{"formula": "rhombohedral KCd4P3", "sg": "R-3m, No. 166", "xc": "r²SCAN+rVV10", "net magnetisation per formula unit [μ_B]": 0.00}
{"formula": "orthorhombic BaPd3Si5", "sg": "Amm2, No. 38", "xc": "r2SCAN meta-GGA", "net magnetisation per formula unit [μ_B]": 0.00}
{"formula": "rhombohedral Na8As2Te", "sg": "R-3m, No. 166", "xc": "r2SCAN meta-GGA", "net magnetisation per formula unit [μ_B]": 0.00}
{"formula": "LaBiOSeS", "sg": "P4/nmm", "xc": "r²SCAN+rVV10", "net magnetisation per formula unit [μ_B]": 0.00}
{"formula": "cubic HfS", "sg": "Fm-3m, No. 225", "xc": "r2SCAN meta-GGA", "net magnetisation per formula unit [μ_B]": 0.00}
{"formula": "rhombohedral HfB", "sg": "R-3m, No. 166", "xc": "r2SCAN meta-GGA", "net magnetisation per formula unit [μ_B]": 0.00}
{"formula": "orthorhombic K2PtS2", "sg": "Immm, No. 71", "xc": "r2SCAN meta-GGA", "net magnetisation per formula unit [μ_B]": 0.00}
{"formula": "trigonal Rb3HgPd2F9", "sg": "P-3m1, No. 164", "xc": "r2SCAN meta-GGA", "net magnetisation per formula unit [μ_B]": 0.00}
{"formula": "tetragonal ZrSiP", "sg": "P4/nmm, No. 129", "xc": "r2SCAN meta-GGA", "net magnetisation per formula unit [μ_B]": 0.00}
{"formula": "triclinic MnCrOCl5", "sg": "P1, No. 1", "xc": "r²SCAN+rVV10", "net magnetisation per formula unit [μ_B]": 0.00}
{"formula": "LiYb6Cu22", "sg": "Fm-3m", "xc": "r2SCAN meta-GGA", "net magnetisation per formula unit [μ_B]": 0.00}
{"formula": "orthorhombic FeTaO4", "sg": "F222, No. 22", "xc": "r2SCAN meta-GGA", "net magnetisation per formula unit [μ_B]": 0.00}
{"formula": "monoclinic InBrCl2", "sg": "C2/m, No. 12", "xc": "r²SCAN+rVV10", "net magnetisation per formula unit [μ_B]": 0.00}
{"formula": "cubic Pb2ReTcO6", "sg": "Fm-3m, No. 225", "xc": "r2SCAN meta-GGA", "net magnetisation per formula unit [μ_B]": 0.00}
{"formula": "monoclinic Na2Co2TeO6", "sg": "C2/m, No. 12", "xc": "r²SCAN+rVV10", "remark": "other calculations of this phase find no net moment", "net magnetisation per formula unit [μ_B]": 6.00}
{"formula": "triclinic Mn10AlSi9N20", "sg": "P1, No. 1", "xc": "r2SCAN meta-GGA", "net magnetisation per formula unit [μ_B]": 1.00}